When orthorhombic Ni5PSi3Sn (Cmc2_1) is calculated with DFT-r2SCAN, the cell volume (40 atoms) is 518.8 Å³.
We ran r²SCAN+rVV10 on cubic Al3BrIn4O12Si3 (P-43n) and found that its cell volume (46 atoms) is 820.6 Å³ and its volume per atom is 17.84 Å³.
When trigonal magnesium lanthanum arsenide (Mg2LaAs2) (P-3m1) is calculated with DFT-r2SCAN, the cell volume (Z = 1) is 120.2 Å³.
We ran PET-MAD-S 1.6 (machine-learned potential) on cubic Laves phase LaPt2 and found that its cell volume (24 atoms) is 480.7 Å³.
When Nb4SiCN2 (Pmm2) is calculated with HISS, the cell volume (Z = 1) is 97.87 Å³.
When hexagonal niobium aluminum boride (Nb2AlB6) (P6/mmm) is calculated with DFT-r2SCAN, the cell volume is 81.09 Å³ and the number of formula units Z is 1.
We ran DFT-r2SCAN on trigonal calcium yttrium plutonium oxide (CaYPuO6) (P-31c) and found that its cell volume is 266.0 Å³ and its number of formula units Z is 2.
We ran r²SCAN+rVV10 on cubic tin monophosphide and found that its cell volume is 169.3 Å³ and its number of atoms in the cell is 8.
When monoclinic Dy4S4Te3 (C2/m) is calculated with DFT-r2SCAN, the cell volume (Z = 2) is 609.6 Å³.
We ran PBE0 on rock-salt thorium monocarbide (Fm-3m) and found that its cell volume (Z = 4) is 154.0 Å³.
We ran DFT-r2SCAN on cubic barium magnesium plutonium oxide (Ba2MgPuO6) (Fm-3m) and found that its cell volume is 581.2 Å³ and its number of atoms in the cell is 40.
We ran rev-vdW-DF2 on NO2 (Pnma) and found that its cell volume is 310.8 Å³ and its number of atoms in the cell is 24.
We ran DFT-r2SCAN on orthorhombic LaNNi2Si (Cmcm) and found that its cell volume is 281.1 Å³ and its number of atoms in the cell is 20.
We ran DFT-r2SCAN on tetragonal Be2P4SiSn (I-4) and found that its cell volume is 291.8 Å³ and its number of formula units Z is 2.
We ran r²SCAN+rVV10 on tetragonal indium molybdenum oxide (In2MoO6) (P4_2/mnm) and found that its cell volume (18 atoms) is 219.8 Å³ and its volume per atom is 12.21 Å³.
When hexagonal BeGeLi5Si (P-6m2) is calculated with DFT-r2SCAN, the cell volume is 121.1 Å³ and the number of formula units Z is 1.